Calculated properties

compound, symmetry, theory, lowest zone-center optical phonon frequency (negative if imaginary) [cm-1], isotropically averaged linear thermal expansion coefficient (TEC) at 300 K [10⁻⁶/K], Grüneisen γ(300 K), heat capacity at 300 K under constant pressure [J/(mol K)], entropy at 298.15 K [J/(mol K)]
InAl3As4, Pm, PET-OMAD-S (machine-learned potential), 43.98, 5.179, 0.634, 181.44, 246.48